{"compound": "RuMo2Se4 (ruthenium molybdenum selenide)", "space_group": "P-1", "method": "r2SCAN", "K/G": 1.53, "longitudinal sound velocity [km s⁻¹]": 3.67, "shear wave velocity [km s⁻¹]": 2.17, "average elastic wave velocity vm [km s⁻¹]": 2.40, "Debye temperature (ΘD) [K]": 256, "κL,min [W/(m·K)]": 0.57}
{"compound": "ordered SrRh2Sn0.5Ge1.5", "space_group": "P-4m2", "method": "r2SCAN", "remark": "metallic, and in good metals electrons carry most of the heat", "K/G": 2.89, "longitudinal sound velocity [km s⁻¹]": 4.58, "shear wave velocity [km s⁻¹]": 2.23, "average elastic wave velocity vm [km s⁻¹]": 2.51, "Debye temperature (ΘD) [K]": 277, "κL,min [W/(m·K)]": 0.70}
{"compound": "La2GaGe (lanthanum gallium germanide)", "space_group": "Amm2", "method": "r2SCAN", "remark": "metallic, and in good metals electrons carry most of the heat", "K/G": 1.49, "longitudinal sound velocity [km s⁻¹]": 4.21, "shear wave velocity [km s⁻¹]": 2.51, "average elastic wave velocity vm [km s⁻¹]": 2.78, "Debye temperature (ΘD) [K]": 273, "κL,min [W/(m·K)]": 0.56}
{"compound": "BaFeRuAs2 (barium iron ruthenium arsenide)", "space_group": "I-4m2", "method": "r2SCAN", "remark": "metallic, and in good metals electrons carry most of the heat", "K/G": 2.21, "longitudinal sound velocity [km s⁻¹]": 4.14, "shear wave velocity [km s⁻¹]": 2.20, "average elastic wave velocity vm [km s⁻¹]": 2.46, "Debye temperature (ΘD) [K]": 265, "κL,min [W/(m·K)]": 0.62}
{"compound": "PtSn2Bi2Se2 (platinum tin bismuth selenide)", "space_group": "C2/m", "method": "r2SCAN+rVV10", "remark": "metallic, and in good metals electrons carry most of the heat", "K/G": 2.41, "longitudinal sound velocity [km s⁻¹]": 2.48, "shear wave velocity [km s⁻¹]": 1.28, "average elastic wave velocity vm [km s⁻¹]": 1.44, "Debye temperature (ΘD) [K]": 143, "κL,min [W/(m·K)]": 0.31}
{"compound": "TbNiBC", "space_group": "P4/nmm", "method": "r2SCAN", "remark": "metallic, and in good metals electrons carry most of the heat", "K/G": 1.82, "longitudinal sound velocity [km s⁻¹]": 5.99, "shear wave velocity [km s⁻¹]": 3.37, "average elastic wave velocity vm [km s⁻¹]": 3.75, "Debye temperature (ΘD) [K]": 486, "κL,min [W/(m·K)]": 1.3}
{"compound": "Rb3Sn2(SO4)2Cl3", "space_group": "C2/m", "method": "r2SCAN", "K/G": 1.91, "longitudinal sound velocity [km s⁻¹]": 3.24, "shear wave velocity [km s⁻¹]": 1.80, "average elastic wave velocity vm [km s⁻¹]": 2.00, "Debye temperature (ΘD) [K]": 215, "κL,min [W/(m·K)]": 0.49}
{"compound": "anticotunnite dilithium sulfide", "method": "r2SCAN", "K/G": 1.84, "longitudinal sound velocity [km s⁻¹]": 6.37, "shear wave velocity [km s⁻¹]": 3.57, "average elastic wave velocity vm [km s⁻¹]": 3.98, "Debye temperature (ΘD) [K]": 487, "κL,min [W/(m·K)]": 1.3}